DFT results

1. Ba3AgGa4 (Pmmn, no. 59): r2SCAN meta-GGA worst-axis resistivity scaling figure of merit ρ0 × λ 249 ×10⁻¹⁶ Ω m²
2. Ba3Ag2In (P4/mmm, no. 123): r2SCAN meta-GGA stiffness coefficient c11 37.4 GPa, stiffness coefficient c12 19.6 GPa, stiffness coefficient c13 17.7 GPa, stiffness coefficient c33 40.9 GPa, stiffness coefficient c44 14.6 GPa, stiffness coefficient c66 17.5 GPa
3. CaCoCrVSe6 (P2/c): r2SCAN meta-GGA ΔHf -0.98 eV per atom
4. DyWB4 (Pbam), at 600 K: r2SCAN meta-GGA intragranular κ_lat along the a axis (grain size 100 nm) 8.8 W/m-K, b-axis κph within one 100 nm crystallite 7.2 W/m-K, phonon thermal conductivity in the c direction inside one 100 nm grain 8.1 W/m-K
5. MgZnSnF6 (P312, no. 149): r2SCAN meta-GGA E above hull 58 meV per atom, cohesive energy Ec 4.19 eV per atom, density ρ 4.32 g/cm³, formation enthalpy with spin-orbit coupling -2.881 eV per atom
6. PtCrTiO6 (P42nm): r2SCAN meta-GGA K/G 2.49, longitudinal elastic wave velocity (vl) 7.36 km/s, sound velocity vT (shear mode) 3.77 km/s, average sound speed v_avg 4.22 km/s, Debye characteristic temperature 578 K, κph,min 1.8 W/m-K
7. Rb2Tl3OsO6 (C2/m): r2SCAN meta-GGA theoretical band gap Eg of the nonmetallic spin channel 1.15 eV
8. MgTi2O2(PO4)2 (P21/c), F on O's site, site 4e at 0.23 0.16 1.0: r2SCAN with HSE06 band edges (remark: further charges may be stable; Its formation energy is below zero at every Fermi level, so either the crystal takes up this defect in bulk, or a competing phase that would limit it isn't listed) free-to-bound emission linewidth at 300 K (hole capture in charge state 0) 0.75 eV
9. Sc2NbRh5B2 (P4/mbm, no. 127): r2SCAN meta-GGA real part ε1 of the complex permittivity for 633 nm light 11, optical dielectric constant (imaginary part, 633 nm) 21
10. LaY2Ru (Pnma, no. 62): r2SCAN meta-GGA N_5d(EF) of La in states/(eV·La atom) 0.87, N_4f(EF) of La in states/(eV·La atom) 0.093, N_4d(EF) of Y in states/(eV·Y atom) 0.92, N_4d(EF) of Ru in states/(eV·Ru atom) 0.35
11. ordered Cs0.5Na0.5GaH4 (R-3, no. 148): HSE06 hybrid DFT theoretical minimum direct band gap 6.44 eV
12. CrAsTe (Pca21): r2SCAN meta-GGA one-dimensional rms displacement of Cr atoms at 0 K 0.042 Å, one-dimensional rms displacement of As atoms at 0 K 0.040 Å, one-dimensional rms displacement of Te atoms at 0 K 0.035 Å
13. Sr2Zn3Ga (Cm, no. 8): r2SCAN meta-GGA stiffness coefficient c44 25.7 GPa, stiffness coefficient c55 17.2 GPa, stiffness coefficient c66 27.8 GPa, stiffness coefficient c15 2.2 GPa, stiffness coefficient c25 9.3 GPa, stiffness coefficient c35 -0.9 GPa
14. CaAuPtGe2 (I-4m2, no. 119): HSE12s+SOC theoretical energy gap 0.00 eV
15. Au3InAl (P21/m, no. 11): r2SCAN meta-GGA (remark: metallic, and in good metals electrons carry most of the heat) K/G 5.14, longitudinal elastic wave velocity (vl) 2.95 km/s, sound velocity vT (shear mode) 1.16 km/s, average sound speed v_avg 1.31 km/s, Debye characteristic temperature 147 K, κph,min 0.41 W/m-K
16. K3Ag2NiF9 (P-3m1, no. 164): r2SCAN+U volume per atom 15.0 A^3/atom
17. La3YS6 (P3m1, no. 156), -1% biaxial strain in the (11-20) plane: DFT (PBEsol) softest optical mode frequency at q = 0 (negative if unstable) 59.45 cm⁻¹, direction-averaged optical dielectric constant 7.482, zero-frequency electronic refractive index (directional average) 2.735
18. FeCo7 (Pmmm, no. 47): GAM density of states within about 0.2 eV of the Fermi energy 1.048 states/eV per atom, near-EF spin polarization -76.71 %, maximum atom-resolved spin moment 2.809 μ_B
19. SrSnO3 (strontium stannate) (R-3, no. 148): HSE06+BSE binding energy Eb of the lowest-energy direct exciton 0.633 eV, RI at 589 nm (incl. excitons) 1.943
20. In0.3125Ga0.6875P/Hg0.25Zn0.75Se interface grown on Ge(110): HSE06 + SOC (remark: this method failed a lab check: barrier for electrons) conduction-band offset (Hg0.25Zn0.75Se minus In0.3125Ga0.6875P) -0.623 eV
21. Hf3CP (Cmcm, no. 63): r2SCAN meta-GGA shear modulus of elasticity 114 GPa, E 282 GPa
22. NaAgPuBr5 (C2/c, no. 15): r2SCAN+U centroid of the occupied Br 4p PDOS (E_VBM = 0) -2.15 eV
23. CoNiGe (P63/mmc, no. 194): r2SCAN meta-GGA magnetic moment per atom 0.00 μB/atom
24. ZrIrLiAl (F-43m, no. 216), on the lattice of ZrIrCuAl: SevenNet-l3i5 (machine-learned potential) softest optical mode frequency at q = 0 (negative if unstable) 109.2 cm⁻¹
25. TiNiRhGe (I-4m2, no. 119): r2SCAN meta-GGA absorptive part of the interband relative permittivity at 3 eV 20, absorptive part of the interband relative permittivity at 5 eV 10
26. cubic Ge(110) with a tetragonal ZnF2(100) overlayer: r2SCAN+rVV10 ideal work of separation (W_sep) 1.16 J/m2, shortest nearest-neighbor distance across the interface 1.87 Å, interface dipole barrier 0.465 eV
27. NpCr2Si2C (P4/mmm, no. 123): r2SCAN meta-GGA DOS at the Fermi level (SOC included) 0.39 per eV per atom
28. ordered Cd0.6Zn0.4Se0.4Te0.6 (Imm2, no. 44): PET-OMat-S (machine-learned potential) bulk modulus B 41 GPa
29. MnPt6Ge (P4/mmm, no. 123): r2SCAN meta-GGA DOS at the Fermi level (SOC included) 0.68 per eV per atom
30. Ag7Zn2GaSn2 (Cmmm, no. 65): r2SCAN meta-GGA Drude plasma frequency 6.66 eV, Fermi velocity vF (rms) 10.1 ×10⁵ m/s, product of electrical resistivity ρ and carrier mean free path λ 11.6 ×10⁻¹⁶ Ω m², min. plasma freq. 5.99 eV, ωp,max 7.27 eV, electrical resistivity times electron mean free path (ρ·λ) for transport along the best axis 9.67 ×10⁻¹⁶ Ω m²
31. Y2NiPtO6 (P21/c): HSE06 hybrid DFT highest Ni on-site moment magnitude within atom-centered spheres 1.69 μ_B
32. ordered BaPdSe1.5S0.5 (Pm, no. 6): r2SCAN meta-GGA bulk modulus B 40 GPa